DFT results

Task: estimate the HSE06 with spin–orbit coupling result for hole-type charge carriers in SnBrCl (space group Pnma).
Answer: peak thermoelectric power factor per relaxation time at 300 K 20 ×10¹⁰ W/(m K² s), peak thermoelectric power factor per relaxation time at 600 K 38 ×10¹⁰ W/(m K² s) and peak thermoelectric power factor per relaxation time at 900 K 47 ×10¹⁰ W/(m K² s)

Task: estimate the HSE06 with spin–orbit coupling result for mobile electrons in Ti$_{2}$Ba$_{5}$N$_{6}$ (space group P$\bar{1}$).
Answer: peak thermoelectric power factor per relaxation time at 300 K 4.6 ×10¹⁰ W/(m K² s), peak thermoelectric power factor per relaxation time at 600 K 11 ×10¹⁰ W/(m K² s) and peak thermoelectric power factor per relaxation time at 900 K 17 ×10¹⁰ W/(m K² s)

Q: What does r²SCAN with spin–orbit coupling give for holes in MoO2Cl2·H2O (space group Pmn21)?
A: The peak thermoelectric power factor per relaxation time at 300 K is 21 ×10¹⁰ W/(m K² s), the peak thermoelectric power factor per relaxation time at 600 K is 27 ×10¹⁰ W/(m K² s) and the peak thermoelectric power factor per relaxation time at 900 K is 26 ×10¹⁰ W/(m K² s).

Task: estimate the r²SCAN with spin–orbit coupling result for electrons in TaTe4 (space group P4/mcc) (remark: The undoped crystal's own electrons and holes change the coefficient by 10 μV/K or more up to 10²¹ per cm³ at 300 K, up to 10²¹ at 600 K and up to 10²¹ at 900 K, and the second set's often at heavier doping and lower temperature too. Those values hang on the overlap, and on giving electrons and holes the same relaxation time. r2SCAN can close a real gap. HSE06 gives these bands no gap).
Answer: peak thermoelectric power factor per relaxation time at 300 K 0.48 ×10¹⁰ W/(m K² s), peak thermoelectric power factor per relaxation time at 600 K 1.3 ×10¹⁰ W/(m K² s) and peak thermoelectric power factor per relaxation time at 900 K 1.8 ×10¹⁰ W/(m K² s)